Calculated properties

Bi2O3 (P4/nmm); r2SCAN+D4; magnetic moment 0.00 μB/formula unit
SrCu2O2 (Fmmm); DFT-r2SCAN; total spin moment per formula unit 0.00 μB
NiCoMoS4 (R3m); r2SCAN+rVV10; total magnetic moment 0.00 μB/formula unit
Ti2Ni8IrPtAl4 (Cmm2); DFT-r2SCAN; magnetic moment 0.00 μB/formula unit
InAsO3 (R3m); PBE0; magnetic moment 0.00 μB per formula unit
Ru3Pt2 (P4/nmm); DFT-r2SCAN; magnetic moment 0.00 μB/formula unit
Hg2TeS (I-42d); r2SCAN+rVV10; total magnetic moment 0.00 μB per formula unit
Ag3O (P6_3/mcm); DFT-r2SCAN; total magnetization per formula unit 0.00 μB
MgMn6Ge6 (P6/mmm); DFT-PBE; total magnetic moment 12.05 μB/formula unit
Au32TeS15 (P-43m); B3LYP; magnetic moment per formula unit 0.00 μB
CuAl2-type iron digermanide; r2SCAN-L (remark: other calculations of this phase find no net moment); total spin moment per formula unit 1.32 μB
Cr4Fe (C2/m); DFT-HSE06 (remark: other calculations of this phase find no net moment); total magnetization per formula unit 2.68 μB
BaMgHg (P6_3/mmc); DFT-r2SCAN; magnetic moment per formula unit 0.00 μB
Sr2FeNbO6 (Fm-3m); DFT-r2SCAN (remark: other calculations of this phase find no net moment); total magnetic moment 5.0 μB/formula unit
MnFePtPd (Cmmm); DFT-PBEsol (remark: another spin order may be lower); magnetic moment 7.19 μB per formula unit
LiReO4 (P-43m); DFT-PBE; magnetic moment 0.00 μB per formula unit